| Formula | Symmetry | Case | Method | Result |
|---|---|---|---|---|
| NiB4 | R-3m | -2% biaxial strain in the (0001) plane | r2SCAN meta-GGA | mean atomic volume 7.1 Å³ per atom |
| K₂PCl₅ | No. 107 | - | HSE06 hybrid DFT | calculated E_gap 3.82 eV |
| Zn₄TiMo₃O₁₂ | No. 8 | - | r2SCAN meta-GGA | formation energy -2.10 eV atom⁻¹ |
| Sr₂Sn | No. 225 | - | r²SCAN shifted to the HSE06 gap | direct-transition absorption coefficient α(589 nm) 15 per μm; ideal solar cell efficiency η (thickness L = 0.5 μm, direct absorption) 29.6 % |
| Ba₂HfZrSe₆ | No. 225 | - | r²SCAN+rVV10 | Vzz(Ba) 0.00 ×10²¹ V/m²; Vzz(Hf) 0.00 ×10²¹ V/m²; Vzz(Zr) 0.00 ×10²¹ V/m²; Vzz(Se) 2.53 ×10²¹ V/m²; EFG asymmetry (Se) 0.00 |
| C₂₂H₁₈CuLu₂N₂O₁₈ | No. 2 | - | r²SCAN+rVV10 | Lu 4f orbital occupancy per atom 14; centroid of the occupied Lu 4f PDOS (E_VBM = 0) -2.71 eV; Cu 3d orbital occupancy per atom 9.2; centroid of the occupied Cu 3d PDOS (E_VBM = 0) -2.14 eV; C 2p orbital occupancy per atom 2.3; centroid of the occupied C 2p PDOS (E_VBM = 0) -5.55 eV |
| Y3NbO7 | P-1 | electrons | HSE06 with spin–orbit coupling | thermopower S with 1e+18 carriers/cm³ at 900 K -754 μV K⁻¹; thermopower S with 1e+19 carriers/cm³ at 900 K -556 μV K⁻¹; thermopower S with 1e+20 carriers/cm³ at 900 K -358 μV K⁻¹; thermopower S with 1e+21 carriers/cm³ at 900 K -168 μV K⁻¹ |
| MoN₂ | No. 194 | holes | HSE06 with spin–orbit coupling | thermopower S with 1e+18 carriers/cm³ at 600 K 559 μV K⁻¹; thermopower S with 1e+19 carriers/cm³ at 600 K 363 μV K⁻¹; thermopower S with 1e+20 carriers/cm³ at 600 K 188 μV K⁻¹; thermopower S with 1e+21 carriers/cm³ at 600 K 71 μV K⁻¹ |